| formula | symmetry | theory | result |
|---|---|---|---|
| In3PSb2 | No. 119 | OFR2 | unit cell volume 375.5 Å³; number of atoms in the cell 12; volume per atom 31.29 Å³ |
| InAlSb2 | No. 160 | LDA | volume of the conventional unit cell (hexagonal axes, 24 atoms) 743.8 Å³ |
| YNiSb | No. 216 | r2SCAN | cell volume V 253.7 Å³; number of atoms in the cell 12 |
| LiSiBO4 | C2221 | r2SCAN | unit-cell volume 529.2 Å³; number of formula units Z 8 |